Computed values

2H-SiC (P63mc), interstitial O by the study of a defect in DD-RSH-CAM (with r²SCAN's lattice and size correction) → defect's acceptor level by DD-RSH-CAM, above the valence-band top 2.77 eV, defect's deepest level by DD-RSH-CAM, from the nearer band edge 0.67 eV